{"formula": "HfZrTa4Mo2C6", "sg": "Pm", "case": "-0.75% biaxial strain in the (010) plane", "xc": "GGA-PBEsol", "near-Fermi-level density of states (DOS, window half-width ≈ 0.4 eV) [states/eV per atom]": 0.321, "E_strain [meV per atom]": 2.470, "mean biaxial stress (tension positive) [GPa]": -4.250}
{"formula": "Fe-Co-Ni compound FeCo₂Ni₃", "sg": "P2₁/m", "xc": "r²SCAN", "mean net atomic charge of Fe from Bader analysis [e]": 0.32, "mean net atomic charge of Co from Bader analysis [e]": 0.03, "mean net atomic charge of Ni from Bader analysis [e]": -0.13}